DFT results

CuAl₂ co-doped with Zn (3 of 8 Cu sites) and Sb (6 of 16 Al sites) / DFT (r2SCAN) (remark: it fails the test of stability) / relative formation volume ΔVf/V_elements: 1.24 % / formation enthalpy ΔHf: 0.0667 eV/atom / formation energy relative to competing phases: 0.29 eV/atom
ZnBiBa₂S₅ (Cmc2₁, #36) / r2SCAN+rVV10 / energy above the convex hull: 95 meV/atom / E_coh: 4.05 eV per atom / DOS(EF): 0.56 per eV per atom / Sommerfeld parameter γ from the bare DOS at EF: 11.97 mJ/(mol K²) / ρ: 5.04 g/cm^3 / SOC-corrected formation energy: -1.342 eV per atom
Tm₂SrO₄ (Pnma, #62) / harmonic phonons in HSE06 (as a correction to r2SCAN's) / vibrational entropy at 298 K (HSE06): 167.3 J/(mol K) / HSE06 harmonic constant-volume heat capacity CV at 298 K: 145.6 J/(mol K) / upper-to-lower edge frequency ratio of the lowest phonon band gap (HSE06, 1 if no gap): 1.04 / maximum HSE06 phonon frequency at Γ (no NAC): 628 cm⁻¹ / largest imaginary phonon frequency (HSE06, given as negative, 0 if none): 0 cm⁻¹ / lowest HSE06 optical phonon frequency at Γ (negative if imaginary): 57 cm⁻¹
Zn₄Ag₃Pt₂ (C2/m, #12) / DFT (r2SCAN) / energy above the convex hull: 63 meV/atom / E_coh: 3.15 eV per atom / DOS(EF): 0.24 per eV per atom / Sommerfeld parameter γ from the bare DOS at EF: 5.04 mJ/(mol K²) / ρ: 11.93 g/cm^3 / SOC-corrected formation energy: -0.261 eV per atom